{"compound": "AgMgF6", "space_group": "P-31c", "method": "r²SCAN", "shear modulus [GPa]": 27.1, "Young's modulus [GPa]": 67.9, "Poisson ratio": 0.25, "density [g/cm³]": 4.20, "hydrostatic bulk modulus [GPa]": 44.3, "universal anisotropy index": 0.73}